barrier layer of 2 nm TiN whose Σ5(210) grain boundaries are stuffed with chlorine | DFT (PBE) | Cu solution energy: 1.88 eV | energy barrier for Cu migration: 1.45 eV